Simulation summary

crystal; space group; theory; result
V₄AlSn; P4/mmm, #123; DFT (r2SCAN); "orbital-resolved DOS at E_F for V 3d (eV⁻¹ per V atom) 1.25; orbital-resolved DOS at E_F for Al 3p (eV⁻¹ per Al atom) 0.10; orbital-resolved DOS at E_F for Sn 5s (eV⁻¹ per Sn atom) 0.055; orbital-resolved DOS at E_F for Sn 5p (eV⁻¹ per Sn atom) 0.085"
ordered IrGe₀.₅Si₀.₅; Pmn2₁, #31; DFT (r2SCAN); "orbital-resolved DOS at E_F for Ir 5d (eV⁻¹ per Ir atom) 0.59; orbital-resolved DOS at E_F for Ge 4s (eV⁻¹ per Ge atom) 0.052; orbital-resolved DOS at E_F for Ge 4p (eV⁻¹ per Ge atom) 0.30; orbital-resolved DOS at E_F for Si 3p (eV⁻¹ per Si atom) 0.27"
La₂NiGa₈; P4/mmm, #123; DFT (r2SCAN); "orbital-resolved DOS at E_F for La 5d (eV⁻¹ per La atom) 0.49; orbital-resolved DOS at E_F for La 4f (eV⁻¹ per La atom) 0.12; orbital-resolved DOS at E_F for Ni 3d (eV⁻¹ per Ni atom) 0.46; orbital-resolved DOS at E_F for Ga 4s (eV⁻¹ per Ga atom) 0.060; orbital-resolved DOS at E_F for Ga 4p (eV⁻¹ per Ga atom) 0.27"
Ti8Al3; C2/m; DFT (r2SCAN); "orbital-resolved DOS at E_F for Ti 3d (eV⁻¹ per Ti atom) 0.76; orbital-resolved DOS at E_F for Al 3p (eV⁻¹ per Al atom) 0.25"
Ni₄Ge₃Te; Pmm2, #25; DFT (r2SCAN); "orbital-resolved DOS at E_F for Ni 3d (eV⁻¹ per Ni atom) 0.72; orbital-resolved DOS at E_F for Ge 4s (eV⁻¹ per Ge atom) 0.075; orbital-resolved DOS at E_F for Ge 4p (eV⁻¹ per Ge atom) 0.40; orbital-resolved DOS at E_F for Te 5s (eV⁻¹ per Te atom) 0.055; orbital-resolved DOS at E_F for Te 5p (eV⁻¹ per Te atom) 0.42"
Ba₃CaRh₂O₉; C2/c, #15; DFT (r2SCAN); "orbital-resolved DOS at E_F for Ba 5d (eV⁻¹ per Ba atom) 0.059; orbital-resolved DOS at E_F for Ca 3d (eV⁻¹ per Ca atom) 0.049; orbital-resolved DOS at E_F for Rh 4d (eV⁻¹ per Rh atom) 1.12; orbital-resolved DOS at E_F for O 2p (eV⁻¹ per O atom) 0.25"
La₂Co₃PtAs₄; P4̄m2, #115; DFT (r2SCAN); "orbital-resolved DOS at E_F for La 5d (eV⁻¹ per La atom) 0.36; orbital-resolved DOS at E_F for La 4f (eV⁻¹ per La atom) 0.081; orbital-resolved DOS at E_F for Co 3d (eV⁻¹ per Co atom) 0.52; orbital-resolved DOS at E_F for Pt 5d (eV⁻¹ per Pt atom) 0.20; orbital-resolved DOS at E_F for As 4s (eV⁻¹ per As atom) 0.026; orbital-resolved DOS at E_F for As 4p (eV⁻¹ per As atom) 0.18"
ScPdPtGa; F4̄3m, #216; DFT (r2SCAN); "orbital-resolved DOS at E_F for Sc 3d (eV⁻¹ per Sc atom) 0.49; orbital-resolved DOS at E_F for Pd 4d (eV⁻¹ per Pd atom) 0.27; orbital-resolved DOS at E_F for Pt 5d (eV⁻¹ per Pt atom) 0.29; orbital-resolved DOS at E_F for Ga 4s (eV⁻¹ per Ga atom) 0.067; orbital-resolved DOS at E_F for Ga 4p (eV⁻¹ per Ga atom) 0.46"
Ti2Ni3Sn2; R3m; DFT (r2SCAN); "orbital-resolved DOS at E_F for Ti 3d (eV⁻¹ per Ti atom) 0.78; orbital-resolved DOS at E_F for Ni 3d (eV⁻¹ per Ni atom) 0.46; orbital-resolved DOS at E_F for Sn 5s (eV⁻¹ per Sn atom) 0.008; orbital-resolved DOS at E_F for Sn 5p (eV⁻¹ per Sn atom) 0.15"
BaMn2Sn2; I4/mmm; DFT (r2SCAN); "orbital-resolved DOS at E_F for Ba 5d (eV⁻¹ per Ba atom) 0.12; orbital-resolved DOS at E_F for Mn 3d (eV⁻¹ per Mn atom) 0.15; orbital-resolved DOS at E_F for Sn 5s (eV⁻¹ per Sn atom) 0.005; orbital-resolved DOS at E_F for Sn 5p (eV⁻¹ per Sn atom) 0.11"
Sc3Mg3Co; Fd-3m; DFT (r2SCAN); "orbital-resolved DOS at E_F for Sc 3d (eV⁻¹ per Sc atom) 1.30; orbital-resolved DOS at E_F for Co 3d (eV⁻¹ per Co atom) 0.45"
YNp5P6; C2/m; DFT (r2SCAN); "orbital-resolved DOS at E_F for Y 4d (eV⁻¹ per Y atom) 0.21; orbital-resolved DOS at E_F for Np 6d (eV⁻¹ per Np atom) 0.18; orbital-resolved DOS at E_F for Np 5f (eV⁻¹ per Np atom) 0.26; orbital-resolved DOS at E_F for P 3p (eV⁻¹ per P atom) 0.053"